DFT results

| compound | space group | theory | result |
|---|---|---|---|
| tetragonal La$_5$Pt$_2$Bi | No. 140 | GGA-PBE | net moment 0.00 μB/formula unit |
| orthorhombic Mn$_3$AlB$_4$ | No. 47 | r²SCAN | net magnetic moment 0.00 μB/formula unit |